DFT results

Calculations on Ba2 Nb1 O6 Zr1 (P4/mmm) with r2SCAN meta-GGA yield a volume of the unit cell of 143.3 Å³ and a number of formula units Z of 1.

With r2SCAN+D3(BJ), we obtain for Ag1 C1 F3 O3 S1 (R-3) a volume of the unit cell (hexagonal axes, 54 atoms) of 747.2 Å³ and a volume per atom of 13.84 Å³.

With MACE-MPA-0 (machine-learned potential), we obtain for Cd1 Ni8 (I4/mmm) a volume of the unit cell (Z = 2) of 212.9 Å³.

Calculations on Fe3 Si5 U2 (Ibam) with r2SCAN meta-GGA yield a volume of the unit cell (Z = 4) of 600.8 Å³.

Calculations on Al3 N1 P2 (P-4m2) with r2SCAN meta-GGA yield a volume of the unit cell of 197.3 Å³ and a number of atoms in the cell of 12.

Calculations on CaNiIn3 (Pmma) with r2SCAN meta-GGA yield a volume of the unit cell (20 atoms) of 439.6 Å³.

With r2SCAN meta-GGA, we obtain for Fe1 O4 Ta1 (I4_1md) a volume of the unit cell of 265.9 Å³ and a number of atoms in the cell of 24.

Calculations on C4 Mg1 Na2 (P-4m2) with r2SCAN meta-GGA yield a volume of the unit cell of 145.3 Å³ and a number of atoms in the cell of 7.

Calculations on Sb1 Sc1 Se1 Te2 (R3m) with PBE+D3(BJ) yield a volume of the unit cell (hexagonal axes, Z = 3) of 416.1 Å³.

Calculations on Hg3 S1 Te2 (Cc) with Stillinger-Weber (force field) yield a volume of the unit cell (24 atoms) of 732.9 Å³ and a volume per atom of 30.54 Å³.

With r2SCAN+rVV10, we obtain for C28H18Eu2N4O16S2 (P-1) a volume of the unit cell of 697.9 Å³, a number of atoms in the cell of 70 and a volume per atom of 9.970 Å³.

Calculations on stannite-type Cu2CdSiTe4 with HSE06 hybrid DFT yield a volume of the unit cell (Z = 2) of 453.3 Å³ and a volume per atom of 28.33 Å³.

With r2SCAN+rVV10, we obtain for Ba1 Cl8 H2 Pd1 (P-1) a volume of the unit cell (12 atoms) of 262.2 Å³.

With r2SCAN meta-GGA, we obtain for Cu2 S4 Zn1 Zr1 (I-42m) a volume of the unit cell of 317.8 Å³ and a number of atoms in the cell of 16.

Calculations on Ge1 O4 Si1 (P2_1) with DFT (PBEsol) yield a volume of the unit cell (12 atoms) of 177.2 Å³.

With PBE+U, we obtain for Co2 Eu2 In1 (P4/mbm) a volume of the unit cell of 232.2 Å³ and a number of formula units Z of 2.